First-principles data

## V on GaN(0001)
r2SCAN results
interfacial energy: -0.62 J/m²

## V4As3–AlSb(001) interface
r2SCAN results
interfacial energy: 1.03 J/m²

## ScCu2Ga–Ga2AsP(110) interface
r2SCAN results
interfacial energy: 0.14 J/m²

## MoIr3–6H-SiC(0001) interface
r2SCAN results
interfacial energy: 0.62 J/m²

## MgAg on AlGaN2(000-1)
r2SCAN results
interfacial energy: 1.35 J/m²

## WSi2–BP(001) interface
r2SCAN results
interfacial energy: 1.92 J/m²

## Os–GaP(001) interface
r2SCAN results
interfacial energy: 1.77 J/m²

## Pd on GaAs(001)
r2SCAN results
interfacial energy: -1.18 J/m²